Compound  Space group  System  Theory  E_form at the VBM (q = +1) [eV]  E_form at the VBM (q = 0) [eV]
InGa2N3  Cmc21  Sn on In's site, in equilibrium with the phases into which the crystal would decompose  r2SCAN with HSE06 band edges  -1.35  0.79